Crystal & Space group & Theory & Result \\
\hline
Ni2ZnGa & #123 & r2SCAN & shortest Ni–Ga bond length 2.46 angstrom; shortest Ni–Zn bond length 2.50 angstrom \\
La2MgSn & #225 & r2SCAN & shortest La–Mg bond length 3.41 angstrom; shortest La–Sn bond length 3.41 angstrom \\
Ba2MnTeSe2 & #62 & r2SCAN+rVV10 & shortest Mn–Se bond length 2.50 angstrom; shortest Mn–Te bond length 2.72 angstrom; shortest Ba–Se bond length 3.26 angstrom \\
Rh2Zn & #12 & r2SCAN & shortest Rh–Rh bond length 2.62 angstrom; shortest Rh–Zn bond length 2.62 angstrom \\